Calculated properties

Calculations on a tetragonal RuRh2Pt(110) slab (P4mm) (7.6 Å film) with r²SCAN yield a density of states within about 0.2 eV of the Fermi energy of 1.467 states/eV per atom.